DFT results

Compound, Symmetry, Theory, ρλ along the worst axis [×10⁻¹⁶ Ω m²]
AgSn2TeSe2, Cmc21, r²SCAN+rVV10, 129
AuSb, P63/mmc, r²SCAN, 10.2